When Hg2Zn4S3Se3 (space group P3m1) is calculated with LDA, the volume of the unit cell is 263.6 Å³ and the number of atoms in the cell is 12.

We ran r2SCAN on ZnFe7 (space group I4/mmm, no. 139) and found that its volume of the unit cell is 190.2 Å³, its number of formula units Z is 2 and its volume per atom is 11.89 Å³.

We ran r2SCAN+rVV10 on ZrCs2Se3 (space group Cmcm, no. 63) and found that its volume of the unit cell is 883.4 Å³ and its number of atoms in the cell is 24.

We ran LDA on BaCaS2 (space group P63/mmc) and found that its volume of the unit cell (8 atoms) is 205.9 Å³.